With r2SCAN+rVV10 with HSE06 band edges, we obtain for the GeSe (100)/TlErS₂ (0001) interface (remark: 4f levels left out) a valence band discontinuity ΔE_v (positive if higher in the film) of -0.75 eV and a conduction band discontinuity ΔE_c (positive if higher in the film) of -1.24 eV.

With r2SCAN+rVV10 with HSE06 band edges, we obtain for the Lu₂O₃ (100)/SrGd₂O₄ (001) interface (remark: 4f levels left out) a valence band discontinuity ΔE_v (positive if higher in the film) of -0.04 eV and a conduction band discontinuity ΔE_c (positive if higher in the film) of 0.59 eV.

Calculations on the AlSb (110)/orthorhombic CaSnO₃ (100) interface with r2SCAN+rVV10 with HSE06 band edges yield a valence band discontinuity ΔE_v (positive if higher in the film) of 2.49 eV and a conduction band discontinuity ΔE_c (positive if higher in the film) of -0.17 eV.

With r2SCAN+rVV10 with HSE06 band edges, we obtain for the CaI₂ (0001)/PtO₂ (010) interface a valence band discontinuity ΔE_v (positive if higher in the film) of 1.12 eV and a conduction band discontinuity ΔE_c (positive if higher in the film) of 3.29 eV.

With r2SCAN+rVV10 with HSE06 band edges, we obtain for the NaCl (100)/Cs₂S₃ (010) interface a valence band discontinuity ΔE_v (positive if higher in the film) of -3.37 eV and a conduction band discontinuity ΔE_c (positive if higher in the film) of 0.900 eV.

With r2SCAN+rVV10 with HSE06 band edges, we obtain for the NaF (100)/TmNiSb (100) interface (remark: 4f levels left out) a valence band discontinuity ΔE_v (positive if higher in the film) of -6.92 eV and a conduction band discontinuity ΔE_c (positive if higher in the film) of 1.53 eV.

With r2SCAN+rVV10 with HSE06 band edges, we obtain for the AgInTe₂ (110)/hexagonal MoTe₂ (0001) interface a valence band discontinuity ΔE_v (positive if higher in the film) of -0.11 eV and a conduction band discontinuity ΔE_c (positive if higher in the film) of -0.52 eV.

With r2SCAN+rVV10 with HSE06 band edges, we obtain for the ferroelectric orthorhombic HfO₂ (110)/tetragonal BaTiO₃ (110) interface a valence band discontinuity ΔE_v (positive if higher in the film) of -0.03 eV and a conduction band discontinuity ΔE_c (positive if higher in the film) of 2.73 eV.

Calculations on Fm-3m Li2S(110) on Pca21 HfO2(110) with r2SCAN+rVV10 with HSE06 band edges yield a valence band discontinuity ΔE_v (positive if higher in the film) of 1.25 eV and a conduction band discontinuity ΔE_c (positive if higher in the film) of -0.47 eV.

With r2SCAN+rVV10 with HSE06 band edges, we obtain for the SnO₂ (110)/InOF (011) interface a valence band discontinuity ΔE_v (positive if higher in the film) of -0.298 eV and a conduction band discontinuity ΔE_c (positive if higher in the film) of -0.589 eV.

With r2SCAN+rVV10 with HSE06 band edges, we obtain for P-4m2 AlInAs2(001) [zincblende (100)] on Fm-3m PbS(100) a valence band discontinuity ΔE_v (positive if higher in the film) of -0.100 eV.

With r2SCAN+rVV10 with HSE06 band edges, we obtain for the InSb (110)/ScAlN₂ (100) [wurtzite (11-20)] interface a valence band discontinuity ΔE_v (positive if higher in the film) of 1.66 eV and a conduction band discontinuity ΔE_c (positive if higher in the film) of -2.47 eV.